Within HSE, BaAu<sub>3</sub>In (Cmcm, #63) is found to have a computed bandgap of 0.00 eV. Within r²SCAN, Cu<sub>2</sub>InAlSe<sub>4</sub> (I-4, #82) is found to have a computed bandgap of 0.69 eV. Sr<sub>2</sub>CaSe<sub>3</sub> (Immm, #71) was studied in HSE, where its computed bandgap equals 3.02 eV. Within r²SCAN, TlSr<sub>2</sub>OsMo<sub>2</sub>O<sub>12</sub> (C2/c, #15) is found to have a computed bandgap of 0.00 eV.